Computed values

crystal	symmetry	case	functional	result
Ba1 Cu1 Ge2 Si1 Sr1	Fmmm	-	r2SCAN	real part of the dielectric constant at a wavelength of 633 nm 8.5; imaginary part of the dielectric function at 633 nm 16
As1 B6 P2 Sb3	P3m1	-	r²SCAN0	theoretical bandgap energy 1.6 eV
Cl6 Np1 Sn1 Tl1	P-31c	Mössbauer signal from 237Np nuclei	r2SCAN	chemical isomer shift of neptunium with respect to NpAl2 30 mm/s
Ag2 Al1 B1 S4	I-4	-	r2SCAN	highest linear electro-optical (Pockels) coefficient 1.90 pm/V; largest EO figure of merit n³r 28.2 pm/V; largest n³r divided by the dielectric constant along the field 3.31 pm/V
O4 Pd1 Sr2	Pbam	-	r2SCAN	average electron effective mass 2.60 m₀
B1 N6 P3	P2_1/c	-	r2SCAN	average phonon frequency of the B atoms 772 cm-1; average phonon frequency of the P atoms 589 cm-1; average phonon frequency of the N atoms 708 cm-1
TiRuPtCu	Pmmm	-	r2SCAN	formation energy per atom -0.5 eV per atom
Co1 Ga2 Te6 V1	C2/m	-	r²SCAN+rVV10	formation energy per atom -0.3 eV per atom
C11H9N3	P-1	-	r²SCAN+rVV10	E_hull 281 meV/atom; cohesive energy of the solid 5.14 eV per atom; volumetric mass density 1.40 g/cm³
K3P11	Pbcn	-	r²SCAN+rVV10	average on-site force constant of K 28 N/m; average on-site force constant of P 180 N/m
Au1 Cu3 La3	Imm2	-	r2SCAN	total spin magnetic moment with spin-orbit coupling 0.50 μB per formula unit
CaNF	C2/m	-	r2SCAN	bulk-to-shear modulus ratio 2.31; v_l 6.46 km/s; transverse sound velocity 3.39 km/s; mean acoustic wave velocity 3.79 km/s; T_Debye 473 K; glass limit of κ_lat 1.3 W m⁻¹ K⁻¹